We ran r²SCAN+U on MgFeSnF6 (C2) and found that its ∂E$_{g}$/∂p is -22.3 meV/GPa, its theoretical dE_g/d ln V is 1.33 eV, its theoretical a$_{V}$ (lowest direct gap) is 0.36 eV, its fractional change in magnetic moment per fractional change in volume is 0.00 and its modulus of hydrostatic compression is 59.6 GPa. We ran r²SCAN with HSE06 band edges on the Sr$_{Ag}$ defect in ordered AgTe$_{0.5}$S$_{1.5}$ (Cc, #9) (4a position with (x, y, z) = (0.0, 0.28, 0.46)) and found that its 300 K emission peak width (FWHM) for capture of a VBM hole by the -1 charge state is 0.31 eV. When the V$_{Ni}^{0}$ defect (site 3 of 3) in Ni$_{7}$Sn (P$\bar{6}$m2, #187) (24 atoms/cell) is calculated with DFT-HSE06, the average DOS within approximately ±0.4 eV of the Fermi level is 0.297 states/eV per atom, the DOS spin polarization near E$_{F}$ is -11.17 %, the net spin magnetisation per cell is 14.72 μ_B and the largest atomic spin magnetic moment is 1.070 μ_B. When CrCuAl(001) surface (P4/nmm, #129) (film 8.4 angstroms in thickness) is calculated with HSE12s, the average DOS within approximately ±0.2 eV of the Fermi level is 0.390 states/eV per atom. When CaLaRuCu (Amm2, #38) is calculated with DFT-HSE06, the G$_{Hill}$ is 21.51 GPa, the isotropic Young's modulus in the Voigt–Reuss–Hill (VRH) scheme is 56.89 GPa, the polycrystalline Poisson's ratio ν (Hill average) is 0.323, the v$_{L}$ (polycrystal) is 3.679 km/s, the speed of sound (shear waves, polycrystal) is 1.882 km/s and the Debye temperature from elastic constants is 219.2 K. We ran DFT-PBEsol on Zn$_{2}$Hg$_{4}$Se$_{3}$S$_{3}$ (P1, #1) (remark: without LO-TO splitting) and found that its highest-frequency Γ mode without LO–TO splitting is 307 cm⁻¹. We ran r²SCAN+rVV10 on CsTlGeOS$_{2}$ (C2/m, #12) and found that its number of electrons in occupied 3p states per S atom is 4.7 and its mean energy of the filled sulfur 3p states measured from the valence band edge is -1.70 eV. We ran r²SCAN+D4 on Li$_{2}$BiAsS$_{4}$ (P2$_{1}$, #4) and found that its net magnetization is 0.0 Bohr magnetons per atom. When the (10-14) surface of Zn2InSbO6 (R3) (ending in half a plane of O over O, O and 2 Zn and, on the other side, ending in half a plane of O over O and 2 O) is calculated with DFT-r2SCAN, the mean E$_{surf}$ is 1.37 J/m^2 and the directionally averaged mean tensile surface stress f is 1.9 N/m. When Sc$_{3}$PdPtIn$_{3}$ (P$\bar{6}$, #174) is calculated with DFT-r2SCAN, the unscreened Drude plasma energy is 3.92 eV, the smallest eigenvalue of the unscreened plasma frequency tensor is 2.94 eV, the lowest plasmon energy is 12.36 eV, the plasmonic figure of merit −ε′/ε″ at 633 nm is 0.33, the solar absorptance at zero transmittance is 39 % and the visible light transmission (VLT) through a 10 nm film is 27 %. When a Va_{Se} center in Ag₂HgSnTe₂Se₂ (C2) (under the most favorable growth conditions for the defect) is calculated with r²SCAN+rVV10 with HSE06 band edges (remark: further charges may be stable), the midgap formation energy is 1.10 eV. When SrTiO3 (P4mm) is calculated with r²SCAN shifted to the HSE06 gap, the long-wavelength refractive index is 2.21, the ε$_{∞}$ is 4.90, the index of refraction n for 589 nm light is 2.30, the birefringence Δn at long wavelengths is 0.013, the birefringence Δn at 589 nm is 0.019 and the Abbe no. is 19. Experiment gives SrTiO3 (Pm-3m) an electronic permittivity of 6.1 (from refractive index squared). Experiment gives SrTiO3 (cubic, Pm-3m) a refractive index of 2.41 (298 K). Experiment gives SrTiO3 (phase not stated) a size of the birefringence of 0.0024 (single crystal, fully 18O-substituted, approximate low-temperature maximum, under 1.40 kV/cm along [110], rotating analyzer). When PtTeCl$_{2}$ (P2$_{1}$/m, #11) is calculated with r²SCAN + spin-orbit coupling, the SOC-corrected r2SCAN band gap is 1.60 eV. When Pb$_{3}$Cd$_{2}$O$_{8}$ (C2/m, #12) is calculated with DFT-HSE06, the theoretical electronic band gap is 1.5 eV. We ran DFT-r2SCAN on AgHg2BSe4 (Pmn21) and found that its harmonic mean of the directional hole effective masses is 0.186 m_e and its highest Γ-point phonon frequency of the simulation cell is 558.7 cm⁻¹. We ran DFT-r2SCAN on Ba$_{4}$Zn$_{3}$Al(010) surface (Pmm2, #25) (Ba$_{2}$ZnAl termination above Ba$_{2}$Zn$_{2}$) and found that its work function Φ is 2.8 eV. We ran DFT-r2SCAN on YN (P6$_{3}$/mmc, #194) (T = 600 K) and found that its phonon thermal conductivity in the a direction inside one 100 nm grain is 8.6 W/m-K, its intragranular κ$_{lat}$ along the b axis (grain size 100 nm) is 8.6 W/m-K and its c-axis κ$_{ph}$ within one 100 nm crystallite is 20 W/m-K. We ran HSE12s on BaSrBi$_{2}$O$_{2}$Se$_{3}$ (Cm, #8) and found that its average volume per atom is 26 A^3/atom. We ran DFT-r2SCAN on Sc$_{2}$FePdC (P4/mmm, #123) and found that its unscreened Drude plasma energy is 3.73 eV, its smallest eigenvalue of the unscreened plasma frequency tensor is 3.38 eV, its lowest plasmon energy is 8.74 eV, its solar absorptance at zero transmittance is 47 %, its visible light transmission (VLT) through a 10 nm film is 32 % and its bandwidth of hyperbolic dispersion is 0.00 eV. We ran SOGGA on CaMgZn$_{2}$Al (I$\bar{4}$m2, #119) (ε$_{biax}$ = +1.5% in the (001) plane) and found that its average DOS within approximately ±0.2 eV of the Fermi level is 0.483 states/eV per atom and its mean in-plane stress (negative in compression) is 1.115 GPa. We ran DFT-r2SCAN on Zr$_{2}$P$_{3}$S (P4mm, #99) and found that its elastic tensor component C$_{11}$ is 224 GPa, its elastic tensor component C$_{12}$ is 90.0 GPa, its elastic tensor component C$_{13}$ is 82.3 GPa, its elastic tensor component C$_{33}$ is 248 GPa, its elastic tensor component C$_{44}$ is 71.3 GPa and its elastic tensor component C$_{66}$ is 93.8 GPa. When O vacancy in Bi2Pt2O7 (Fd-3m) (site 8a at 0.12 0.12 0.12) is calculated with r²SCAN with HSE06 band edges (remark: further charges may be stable), the unpaired electron number in the q = +2 state is 0.00 and the unpaired electron number in the q = +1 state is 1. When Sr2OI2 (Ibam) is calculated with DFT-r2SCAN, the wavenumber of the lowest-lying optical phonon at the Brillouin zone centre (negative if imaginary) is 42.73 cm⁻¹, the one-third of the trace of the high-frequency dielectric tensor is 3.652 and the n$_{avg}$ (long-wavelength limit, mean over directions) is 1.911. We ran DFT-r2SCAN on VRh$_{5}$Zn$_{2}$ (I4/mmm, #139) and found that its N(E$_{F}$) is 0.54 per eV per atom. We ran SCAN0 on KLi2LaP2 (P-3m1) and found that its theoretical E$_{g}$ (direct) is 2.911 eV. When InAlO3 (Pnma) is calculated with DFT-r2SCAN, the largest phonon frequency in the Brillouin zone is 759 cm⁻¹, the maximum longitudinal phonon frequency at the Gamma point is 759 cm⁻¹, the ⟨ω$_{ph}$⟩ is 402 cm⁻¹, the equivalent Debye temperature for the first phonon frequency moment is 771 K, the largest gap in the vibrational density of states (VDOS) is 0 cm⁻¹ and the zero-point energy correction is 74.8 meV atom⁻¹. We ran DFT-r2SCAN on Sr$_{2}$BeP$_{2}$(130) surface (Cmc2$_{1}$, #36) and found that its E$_{surf}$ is 0.7 J/m^2. We ran r²SCAN + spin-orbit coupling on Ca3Si9B36C (R3m) and found that its intrinsic carrier concentration at 900 K is 1.3e+15 per cm³. We ran DFT-r2SCAN on the (100) surface of SrIn2O4 (Pnma) (ending in Sr over O) and found that its theoretical E$_{gap}$ at the surface is 2.06 eV. We ran DFT-r2SCAN on Mn$_{3}$As$_{2}$(20$\bar{1}$) surface (C2/m, #12) (Mn termination above MnAs and, on the other side, MnAs termination above As) and found that its mean E$_{surf}$ is 0.88 J/m^2 and its directionally averaged mean tensile surface stress f is 0.1 N/m. We ran r²SCAN+rVV10 on C$_{4}$H$_{8}$AgNO$_{2}$S (P2$_{1}$2$_{1}$2$_{1}$, #19) and found that its number of electrons in occupied 2p states per N atom is 4.0, its mean energy of the filled nitrogen 2p states measured from the valence band edge is -5.90 eV, its number of electrons in occupied 1s states per H atom is 0.6, its mean energy of the filled hydrogen 1s states measured from the valence band edge is -6.26 eV, its number of electrons in occupied 3p states per S atom is 3.9 and its mean energy of the filled sulfur 3p states measured from the valence band edge is -3.30 eV. We ran r²SCAN+U on AlCrMoO$_{6}$ (P4$_{2}$nm, #102) and found that its modulus of rigidity is 121 GPa and its Young's modulus is 309 GPa.